Simulation summary

1. Cu2GaAlS4 (I-4), +3% uniaxial strain along [110]: DFT (r2SCAN) calculated electronic band gap 1.64 eV